Simulation summary

Compound; Symmetry; Theory; Unit-cell volume [Å³]; Number of atoms in the cell
SiTiY; I4/mmm; r2SCAN; 249.1; 12